First-principles data

HSE06 run on titanium zinc telluride Ti6ZnTe2 (P-62m, #189), neutral Zn on the Ti site (ZnTi) (11-fold site), 27-atom cell, μi = μi(pure element) (remark: doubtful: it includes the strain energy of another functional's geometry) finished: formation energy = 1.44 eV
r²SCAN run on lanthanum ruthenium rhodium silicide La2RuRh3Si4 (P-4m2, #115), neutral Si vacancy defect (VSi), 2g (0, 0.5, 0.62), silicon-rich growth finished: formation energy = 2.90 eV
MACE-MPA-0 (machine-learned potential) run on niobium tin sulfide Nb3SnS6 (P6322, #182), neutral S on the Sn site (SSn), 40-atom cell, μi = μi(pure element) finished: formation energy = 1.70 eV
PET-OMat-S (machine-learned potential) run on LiCa2NTe (P4/mmm, #123), neutral Li vacancy defect (VLi), 30-atom cell, μi = μi(pure element) finished: formation energy = 1.88 eV